{"compound": "Ge1 Rh1", "space_group": "P6₃/mmc, hexagonal", "method": "r2SCAN", "shear modulus [GPa]": 57, "Young's modulus [GPa]": 154}
{"compound": "ZnBe2S3", "space_group": "Imm2", "method": "HSE06", "calculated band gap [eV]": 3.99}